Calculated properties

At the DFT-r2SCAN level, LiBaCa₃C₆N₃ (R3m) shows a unit cell volume (hexagonal axes) of 579.2 Å³ and a number of formula units Z of 3.

According to r2SCAN+rVV10, ScAlP₂ (P3m1) has a unit cell volume (Z = 1) of 80.36 Å³.

At the DFT-PBE level, stishovite (silica) shows a volume of the unit cell (Z = 2) of 48.33 Å³ and a volume per atom of 8.056 Å³.

At the DFT-r2SCAN level, YSc₃AlN₅ (R3m) shows a volume of the unit cell (hexagonal axes, Z = 3) of 341.7 Å³ and a volume per atom of 11.39 Å³.

According to DFT-r2SCAN, SrPtAs (P6₃/mmc) has a volume of the conventional unit cell (Z = 2) of 142.3 Å³ and a volume per atom of 23.71 Å³.

At the DFT-PBE level, NaH₄F₅ (I4₁/a) shows a volume of the conventional unit cell of 449.6 Å³, a number of atoms in the cell of 40 and a volume per atom of 11.24 Å³.

According to DFT-PBEsol, MoC (molybdenum monocarbide) (P2₁/m) has a volume of the conventional unit cell (Z = 2) of 43.21 Å³.

According to DFT-r2SCAN, SmMnGaAlGe (P4/nmm) has a conventional cell volume (Z = 2) of 189.1 Å³.

At the HSE06+D3(BJ) level, MgCuO₂ (I4mm) (remark: doubtful) shows a cell volume (8 atoms) of 101.1 Å³.

At the DFT-r2SCAN level, Li3Hf3N5 (R3m) shows a unit-cell volume (hexagonal axes, Z = 3) of 367.6 Å³.

At the DFT-PBEsol level, Rb₂NbO₃F (I4mm) shows a cell volume V (14 atoms) of 229.2 Å³.

According to DFT-r2SCAN, CsCuZnTe₂ (I-4m2) has a volume of the conventional unit cell (Z = 2) of 300.7 Å³.

According to DFT-r2SCAN, K₂NiF₆ (potassium hexafluoronickelate(IV)) (Fm-3m) has a unit cell volume (Z = 4) of 515.4 Å³.

According to DFT-r2SCAN, Zn4B6O12Se (I-43m) has a unit cell volume of 451.7 Å³ and a number of formula units Z of 2.

At the MACE-MPA-0 (machine-learned potential) level, MgPb₄Se₅ (R-3m) shows a unit cell volume (hexagonal axes) of 847.5 Å³ and a number of atoms in the cell of 30.

According to DFT-PBE, ordered CoGe₀.₅Si₀.₅ (P4/mmm) has a unit cell volume (4 atoms) of 47.04 Å³ and a volume per atom of 11.76 Å³.

According to DFT-HSE06, HfNb₂Au (P4/mmm) has a cell volume of 74.65 Å³, a number of atoms in the cell of 4 and a volume per atom of 18.66 Å³.

According to PET-OMat-S+D3(BJ) (machine-learned potential), Na₂La₂SbCl₅ (I4/mmm) has a volume of the unit cell (20 atoms) of 667.4 Å³.

At the DFT (LDA) level, RbScCdF₆ (P312) shows a unit-cell volume (9 atoms) of 155.5 Å³.

According to MACE-MPA-0 (machine-learned potential), Co₃Au₃Ag₂ (Pm) has a volume of the conventional unit cell of 126.3 Å³, a number of atoms in the cell of 8 and a volume per atom of 15.79 Å³.

At the PET-OMAD-S (machine-learned potential) level, ScAuIn₅ (P4/mmm) shows a unit cell volume (Z = 1) of 159.8 Å³.

At the DFT-r2SCAN level, Zr₅Pt₄Au (P4/mmm) shows a unit cell volume (10 atoms) of 183.0 Å³.

According to MACE-MPA-0 (machine-learned potential), TaNb3Ni2Si4 (Cm) has a unit cell volume of 282.7 Å³, a number of atoms in the cell of 20 and a volume per atom of 14.13 Å³.

At the DFT-r2SCAN level, alpha-NiS (P63/mmc) shows a unit cell volume (Z = 2) of 56.28 Å³ and a volume per atom of 14.07 Å³.